| Crystal | Space group | Functional | Remark | Highest Γ-point phonon frequency [cm⁻¹] |
|---|---|---|---|---|
| ordered ZnSe₀.₅Te₀.₅ | R-3m | PET-OMAD-S (machine-learned potential) | without LO-TO splitting | 175 |
| La₄O₁₂Zr₃ | P-1 | DFT-r2SCAN | without LO-TO splitting | 687 |